Simulation summary

Within a calculation of effective masses (r2SCAN on HSE06+D3's structure, without spin-orbit coupling), AgSbI4 (C2/m) is found to have an average effective mass of holes of 1.07 mₑ, a m*_DOS,e of 1.34 mₑ, an electron effective mass in the lightest direction of 0.23 mₑ, a largest principal value of the conduction-band effective mass tensor of 2.18 mₑ, an interband spacing to the next-higher band at the electron band edge of 0.53 eV and a valence-band DOS effective mass of 2.80 mₑ.
Within PBE, averaged at 300 K, YSeI (Pmmn) is found to have an average effective mass of holes of 0.73 mₑ.
Na₂CuP (Cmcm) was studied in r2SCAN+rVV10, averaged at 300 K, where its average effective mass of holes equals 0.72 mₑ.
Within r2SCAN+rVV10, averaged at 300 K, Ag₃TeI (Pmmn) is found to have an average effective mass of holes of 0.54 mₑ.
LuHgSI (Pmmn) was studied in r2SCAN+D4, averaged at 300 K, where its average effective mass of holes equals 1.21 mₑ.
Within r2SCAN+rVV10, averaged at 300 K, SrMg₂Sb₂ (P-3m1) is found to have an average effective mass of holes of 0.49 mₑ.
PbIn2S4 (Pnma) was studied in r2SCAN, averaged at 300 K, where its average effective mass of holes equals 1.82 mₑ.
Within r2SCAN+rVV10, averaged at 300 K, Mn₂SnSeS₃ (Amm2) is found to have an average effective mass of holes of 0.63 mₑ.
Sc₂Se₃ (C2/m) was studied in a calculation of effective masses (r2SCAN on HSE06+D3's structure, without spin-orbit coupling), where its average effective mass of holes equals 0.46 mₑ, its m*_DOS,e equals 0.76 mₑ, its electron effective mass in the lightest direction equals 0.33 mₑ, its largest principal value of the conduction-band effective mass tensor equals 0.62 mₑ, its interband spacing to the next-higher band at the electron band edge equals 1.42 eV and its valence-band DOS effective mass equals 0.61 mₑ.